rhombohedral BaTiO<sub>3</sub> by rigid-ion Morse (force field) (remark: doubtful) → unit cell volume (hexagonal axes) 192.3 Å³, number of atoms in the cell 15, volume per atom 12.82 Å³
LaAcO<sub>2</sub>Te [I4mm] by r²SCAN → unit cell volume 235.8 Å³, number of atoms in the cell 10
LiZnSb [F-43m] by r2SCAN+rVV10 → cell volume V (Z = 4) 251.8 Å³, volume per atom 20.98 Å³
L12 PdFe3 [Pm-3m] by PBEsol → volume of the conventional unit cell (4 atoms) 49.45 Å³
ZrTiSe<sub>2</sub>S<sub>2</sub> [P2/m] by r2SCAN+D3(BJ) → unit cell volume (6 atoms) 134.3 Å³, volume per atom 22.39 Å³
SrLaZnRuO6 [F-43m] by r²SCAN → unit cell volume 490.8 Å³, number of formula units Z 4
Fe6AlGaSi4 [I4/mmm] by HSE06 → cell volume V (24 atoms) 249.8 Å³, volume per atom 10.41 Å³
MgZnS<sub>2</sub> [P-4m2] by TPSS → conventional cell volume (4 atoms) 85.31 Å³